PtSc6O12 [R-3]; r2SCAN; Pt 5d electron count per atom (filled states): 7.1; mean energy of the filled platinum 5d states measured from the Fermi level: -5.02 eV; Sc 3d electron count per atom (filled states): 1.2; mean energy of the filled scandium 3d states measured from the Fermi level: -2.84 eV; O 2p electron count per atom (filled states): 4.9; mean energy of the filled oxygen 2p states measured from the Fermi level: -2.45 eV
Al1 Ca1 Ir2 Ti1 [I-4m2]; r2SCAN; Ti 3d electron count per atom (filled states): 2.8; mean energy of the filled titanium 3d states measured from the Fermi level: -2.39 eV; Ir 5d electron count per atom (filled states): 8.2; mean energy of the filled iridium 5d states measured from the Fermi level: -2.99 eV; Al 3p electron count per atom (filled states): 2.3; mean energy of the filled aluminum 3p states measured from the Fermi level: -3.53 eV
TiWNi6 [P-6m2]; r2SCAN; Ti 3d electron count per atom (filled states): 2.9; mean energy of the filled titanium 3d states measured from the Fermi level: -2.91 eV; W 5d electron count per atom (filled states): 5.1; mean energy of the filled tungsten 5d states measured from the Fermi level: -3.71 eV; Ni 3d electron count per atom (filled states): 8.8; mean energy of the filled nickel 3d states measured from the Fermi level: -2.45 eV
Ir2 La1 Ti1 Zn1 [I-4m2]; r2SCAN; Ir 5d electron count per atom (filled states): 8.2; mean energy of the filled iridium 5d states measured from the Fermi level: -2.87 eV; Zn 3d electron count per atom (filled states): 9.9; mean energy of the filled zinc 3d states measured from the Fermi level: -7.16 eV
Al2 Ga1 Zn2 [C2/m]; r2SCAN; Al 3p electron count per atom (filled states): 2.4; mean energy of the filled aluminum 3p states measured from the Fermi level: -4.48 eV
Nd2 Sn1 Zn5 [Cmcm]; r2SCAN; Nd 5d electron count per atom (filled states): 2.7; mean energy of the filled neodymium 5d states measured from the Fermi level: -1.98 eV; Zn 3d electron count per atom (filled states): 10; mean energy of the filled zinc 3d states measured from the Fermi level: -7.35 eV; Sn 5s electron count per atom (filled states): 1.5; mean energy of the filled tin 5s states measured from the Fermi level: -7.59 eV
TiVFeRu [P4mm]; r2SCAN; Ti 3d electron count per atom (filled states): 2.9; mean energy of the filled titanium 3d states measured from the Fermi level: -2.43 eV; V 3d electron count per atom (filled states): 3.8; mean energy of the filled vanadium 3d states measured from the Fermi level: -2.56 eV; Fe 3d electron count per atom (filled states): 6.8; mean energy of the filled iron 3d states measured from the Fermi level: -2.44 eV
C13H11NO5 [P-1]; r2SCAN+rVV10; C 2p electron count per atom (filled states): 2.6; carbon 2p band centre (filled states only, valence band top at zero): -5.33 eV; H 1s electron count per atom (filled states): 0.6; hydrogen 1s band centre (filled states only, valence band top at zero): -6.49 eV; O 2p electron count per atom (filled states): 4.7; oxygen 2p band centre (filled states only, valence band top at zero): -3.93 eV
Cl3 I4 Te1 V3 [Cm]; r2SCAN+U+rVV10; I 5p electron count per atom (filled states): 5.3; iodine 5p band centre (filled states only, valence band top at zero): -2.32 eV; Cl 3p electron count per atom (filled states): 5.5; chlorine 3p band centre (filled states only, valence band top at zero): -3.78 eV
Au2 Ga1 In1 Sr1 [P4/nmm]; r2SCAN; Ga 4s electron count per atom (filled states): 1.4; mean energy of the filled gallium 4s states measured from the Fermi level: -6.24 eV; Ga 4p electron count per atom (filled states): 2.4; mean energy of the filled gallium 4p states measured from the Fermi level: -2.97 eV
TlC3H2S [P-1]; r2SCAN; Tl 6s electron count per atom (filled states): 1.9; thallium 6s band centre (filled states only, valence band top at zero): -4.58 eV; Tl 6p electron count per atom (filled states): 0.9; C 2p electron count per atom (filled states): 3.1; H 1s electron count per atom (filled states): 0.7; hydrogen 1s band centre (filled states only, valence band top at zero): -6.77 eV
Mn1 Pt1 Sb2 Ti2 [R3m]; r2SCAN; Sb 5s electron count per atom (filled states): 1.6; mean energy of the filled antimony 5s states measured from the Fermi level: -10.42 eV; Sb 5p electron count per atom (filled states): 3.8; mean energy of the filled antimony 5p states measured from the Fermi level: -3.83 eV
Ga3 Ge2 Ru1 Sc1 Y2 [Amm2]; r2SCAN; Y 4d electron count per atom (filled states): 2.1; mean energy of the filled yttrium 4d states measured from the Fermi level: -2.65 eV; Sc 3d electron count per atom (filled states): 1.7; mean energy of the filled scandium 3d states measured from the Fermi level: -2.00 eV; Ru 4d electron count per atom (filled states): 7.5; mean energy of the filled ruthenium 4d states measured from the Fermi level: -1.94 eV
Cs2RbTaPo4 [I-42m]; r2SCAN+rVV10; Cs 5p electron count per atom (filled states): 6.0; cesium 5p band centre (filled states only, valence band top at zero): -8.59 eV; Rb 4p electron count per atom (filled states): 6.0; rubidium 4p band centre (filled states only, valence band top at zero): -11.18 eV; Ta 5d electron count per atom (filled states): 3.7; tantalum 5d band centre (filled states only, valence band top at zero): -1.65 eV
Ag2 Ba1 F8 Si1 [P2/m]; r2SCAN; F 2p electron count per atom (filled states): 5.7; fluorine 2p band centre (filled states only, valence band top at zero): -4.25 eV
LaPdSi [P21/c]; r2SCAN; La 5d electron count per atom (filled states): 2.1; mean energy of the filled lanthanum 5d states measured from the Fermi level: -2.50 eV; La 4f electron count per atom (filled states): 0.2; mean energy of the filled lanthanum 4f states measured from the Fermi level: -1.95 eV; Pd 4d electron count per atom (filled states): 9.2; mean energy of the filled palladium 4d states measured from the Fermi level: -3.62 eV
O5 P1 Ru1 [C2/c]; r2SCAN; Ru 4d electron count per atom (filled states): 5.6; ruthenium 4d band centre (filled states only, valence band top at zero): -4.46 eV; P 3p electron count per atom (filled states): 1.0; phosphorus 3p band centre (filled states only, valence band top at zero): -6.09 eV; O 2p electron count per atom (filled states): 4.9; oxygen 2p band centre (filled states only, valence band top at zero): -3.85 eV
Cl6 Cs1 Pb1 Sc1 [P312]; r2SCAN+rVV10; Cl 3p electron count per atom (filled states): 5.5; chlorine 3p band centre (filled states only, valence band top at zero): -1.69 eV
ScMn2Ni9 [P4/mmm]; r2SCAN; Sc 3d electron count per atom (filled states): 2.1; mean energy of the filled scandium 3d states measured from the Fermi level: -2.64 eV; Mn 3d electron count per atom (filled states): 5.7; mean energy of the filled manganese 3d states measured from the Fermi level: -2.56 eV; Ni 3d electron count per atom (filled states): 8.8; mean energy of the filled nickel 3d states measured from the Fermi level: -2.06 eV
Mn1 Pd5 Sc2 [Pbam]; r2SCAN; Sc 3d electron count per atom (filled states): 1.7; mean energy of the filled scandium 3d states measured from the Fermi level: -3.10 eV; Mn 3d electron count per atom (filled states): 5.4; mean energy of the filled manganese 3d states measured from the Fermi level: -3.55 eV; Pd 4d electron count per atom (filled states): 9.3; mean energy of the filled palladium 4d states measured from the Fermi level: -3.57 eV
alpha-CsReO4 [I4_1/amd]; r2SCAN; Cs 5p electron count per atom (filled states): 6.0; cesium 5p band centre (filled states only, valence band top at zero): -5.00 eV; Re 5d electron count per atom (filled states): 3.9; rhenium 5d band centre (filled states only, valence band top at zero): -3.70 eV; O 2p electron count per atom (filled states): 4.7; oxygen 2p band centre (filled states only, valence band top at zero): -1.57 eV
Ba1 Cd1 F7 Ga1 [C2/c]; r2SCAN; Ga 4p electron count per atom (filled states): 0.6; gallium 4p band centre (filled states only, valence band top at zero): -3.19 eV; F 2p electron count per atom (filled states): 5.7; fluorine 2p band centre (filled states only, valence band top at zero): -1.76 eV
Cr1 O6 Sb1 Sn1 [P-31c]; r2SCAN+U; Cr 3d electron count per atom (filled states): 4.1; chromium 3d band centre (filled states only, valence band top at zero): -2.18 eV; Sn 5s electron count per atom (filled states): 0.6; tin 5s band centre (filled states only, valence band top at zero): -7.67 eV; Sn 5p electron count per atom (filled states): 0.9; tin 5p band centre (filled states only, valence band top at zero): -5.15 eV
In2 Pd2 Zn1 [P-3m1]; r2SCAN; Pd 4d electron count per atom (filled states): 9.4; mean energy of the filled palladium 4d states measured from the Fermi level: -3.25 eV; Zn 3d electron count per atom (filled states): 10; mean energy of the filled zinc 3d states measured from the Fermi level: -7.31 eV; In 5s electron count per atom (filled states): 1.1; mean energy of the filled indium 5s states measured from the Fermi level: -6.02 eV